{"compound": "chalcopyrite BeSnAs2", "space_group": "I-42d", "system": "temperature: 600, bands: hse06, carriers: electrons, doping: 19", "method": "r²SCAN's bands fitted to HSE06's (with spin-orbit coupling)", "band gap of the bands used, in HSE06 with spin-orbit coupling [eV]": 1.14}
{"compound": "AgPN2", "space_group": "I-42d, tetragonal", "system": "temperature: 900, bands: hse06, carriers: holes, doping: 19", "method": "r²SCAN's bands fitted to HSE06's (with spin-orbit coupling)", "band gap of the bands used, in HSE06 with spin-orbit coupling [eV]": 3.34}
{"compound": "Cu2Ga2Se3S", "space_group": "C2, monoclinic", "method": "r²SCAN's bands fitted to HSE06's (with spin-orbit coupling)", "band gap of the bands used, in HSE06 with spin-orbit coupling [eV]": 1.52}
{"compound": "LiGa6Si", "space_group": "Imm2, orthorhombic", "method": "r²SCAN's bands fitted to HSE06's (with spin-orbit coupling)", "band gap of the bands used, in HSE06 with spin-orbit coupling [eV]": 0.98}
{"compound": "Hg2ZnTe2S", "space_group": "Cmc21", "method": "r²SCAN's bands fitted to HSE06's (with spin-orbit coupling)", "band gap of the bands used, in HSE06 with spin-orbit coupling [eV]": 0.64}
{"compound": "GeSiTe3", "space_group": "R-3", "system": "temperature: 600, bands: hse06, carriers: electrons, doping: 19", "method": "r²SCAN's bands fitted to HSE06's (with spin-orbit coupling)", "band gap of the bands used, in HSE06 with spin-orbit coupling [eV]": 1.51}
{"compound": "NaLaZr2N4", "space_group": "R-3m, rhombohedral", "system": "temperature: 300, bands: hse06, carriers: electrons, doping: 19", "method": "r²SCAN's bands fitted to HSE06's (with spin-orbit coupling)", "band gap of the bands used, in HSE06 with spin-orbit coupling [eV]": 2.01}